Within r2SCAN+rVV10, monoclinic InCu2BiTe4 (Pm, #6) is found to have a unit cell volume of 472.8 Å³, a number of atoms in the cell of 16 and a volume per atom of 29.55 Å³.